Calculated properties

| crystal | space group | case | functional | result |
|---|---|---|---|---|
| Y₄CoNi₃Ga₈ | Cm, monoclinic | - | r2SCAN | formation energy per atom -0.66 eV atom⁻¹ |
| SnPt₂SSe₅ | P3m1, trigonal | +2% biaxial strain in the (0001) plane | HSE06+D3(BJ) | computed Eg 0.00 eV |